We ran SCAN on ordered Mg0.25Cd0.75S (space group #215) and found that its unit cell volume is 195.5 Å³ and its number of atoms in the cell is 8.
When L12 TaIr3 (space group Pm-3m) is calculated with TM, the cell volume V is 58.82 Å³, the number of formula units Z is 1 and the volume per atom is 14.71 Å³.
When YbMn2SbO6 (space group #14) is calculated with r²SCAN+U, the conventional cell volume is 238.2 Å³ and the number of formula units Z is 2.
We ran r2SCAN on Ir10CoNi (space group #139) and found that its volume of the conventional unit cell is 328.9 Å³, its number of atoms in the cell is 24 and its volume per atom is 13.70 Å³.